Ca3FeN3 in P63/m was studied in r2SCAN meta-GGA, where its average on-site IFC (Ca) equals 108 N/m, its average on-site IFC (Fe) equals 438 N/m and its average on-site IFC (N) equals 157 N/m.
Mg2ZrNi9 in R-3m was studied in r2SCAN meta-GGA (remark: metallic, and in good metals electrons carry most of the heat), where its B/G ratio equals 2.15, its longitudinal wave speed c_L equals 6.03 km/s, its shear wave velocity equals 3.23 km/s, its average elastic wave velocity v_m equals 3.61 km/s, its Debye temperature T_D equals 462 K and its theoretical minimum κ_L equals 1.3 W m-1 K-1.
the Nb(110)/Ag₃PSe₄(010) interface was studied in r2SCAN+rVV10 with HSE06 band edges (remark: this method failed a lab check: a barrier's change between two metals on one substrate), where its φ_Bn equals 0.898 eV and its φ_Bp equals 0.430 eV.
monoclinic BaAg₂In₂ in C2/c was studied in r2SCAN meta-GGA, where its nearest-neighbour bond length d(Ag–In) equals 2.79 Å and its nearest-neighbour bond length d(Ba–Ag) equals 3.39 Å.
Within r2SCAN meta-GGA, tetragonal Y₂Pd₃AgGa₄ in P4̄m2 is found to have an unscreened intraband plasma energy of 5.10 eV, a minimum unscreened plasma energy over polarizations of 3.43 eV, a lowest plasmon energy of 13.03 eV, a −ε′/ε″ (633 nm) of 0.93, an absorptance averaged over the solar spectrum in the opaque limit of 31 % and a VLT (10 nm film) of 39 %.
Carbon on the oxygen site (C_O) in trigonal BaTa₂O₆ in P3̄1m (Δμ at the growth limit of lowest defect ΔH_f) was studied in r2SCAN with HSE06 band edges (remark: further charges may be stable), where its defect formation energy of the +1 charge state for E_F at the valence band edge equals 1.75 eV, its defect formation energy of the 0 charge state for E_F at the valence band edge equals 4.92 eV and its defect formation energy of the -1 charge state for E_F at the valence band edge equals 7.98 eV.
Experiment gives MoO3 (Pnma) an electronic permittivity of 5.7. Within HSEsol, hexagonal MoO₃ in P6₃ is found to have an electronic part of the relative permittivity (ε_el) of 5.18, a lowest Γ-point optical vibrational wavenumber of 159 cm^-1 and a max. Gamma-point phonon frequency (incl. LO/TO splitting) of 1039 cm^-1.
Within r2SCAN+rVV10, I-42d CuInTe2(110) on F-43m AgI(110) is found to have a work of separation per unit interface area of 0.58 J/m2, a shortest interfacial contact distance of 2.70 Å and a dipole-induced energy shift at the interface of -0.31 eV.
Within r2SCAN meta-GGA, tetragonal NiCuAu₆ in I4/mmm (remark: metallic, and in good metals electrons carry most of the heat) is found to have a B/G ratio of 6.65, a longitudinal wave speed c_L of 3.34 km/s, a shear wave velocity of 1.18 km/s, an average elastic wave velocity v_m of 1.34 km/s, a Debye temperature T_D of 159 K and a theoretical minimum κ_L of 0.50 W m-1 K-1.
orthorhombic W₄Mo₄Cr in Fmmm was studied in r2SCAN meta-GGA, where its ε″ (interband, 0.5 eV) equals 30, its ε″ (interband, 0.75 eV) equals 28, its ε″ (interband, 1 eV) equals 23, its ε″ (interband, 1.25 eV) equals 23, its ε″ (interband, 1.5 eV) equals 29 and its ε″ (interband, 2 eV) equals 28.
The 193Ir Mössbauer spectrum of CrRh6Ir2 in C2/m was studied in r2SCAN meta-GGA, where its chemical isomer shift of Ir relative to iridium metal equals 0.85 mm/s.
rhombohedral Rb₂K₂BeP₂ in R3̄m was studied in r2SCAN+rVV10, where its B/G ratio equals 2.65, its longitudinal wave speed c_L equals 3.55 km/s, its shear wave velocity equals 1.78 km/s, its average elastic wave velocity v_m equals 2.00 km/s, its Debye temperature T_D equals 184 K and its theoretical minimum κ_L equals 0.38 W m-1 K-1.
tetragonal Zr₂Ti₅NbCo₂ in P4/mbm was studied in r2SCAN meta-GGA, where its DOS at E_F equals 1.11 per eV per atom.
cubic Li₂CuSb in F4̄3m was studied in r2SCAN meta-GGA (remark: signs depend on the cell's orientation), where its ionic contribution to the clamped EO tensor element r41 equals -1.00 pm/V.
Within r2SCAN meta-GGA, the (100) surface of Mg2HgZnS4 in I-42m (11.3 Å film) is found to have a specific surface energy of 1.0 J/m2.
tetragonal NbAs in I4₁md (-1.5% [110] uniaxial strain) was studied in DFT (PBEsol), where its strain energy E_s equals 3.720 meV per atom and its longitudinal stress in uniaxial tension (+) or compression (−) equals -4.935 GPa.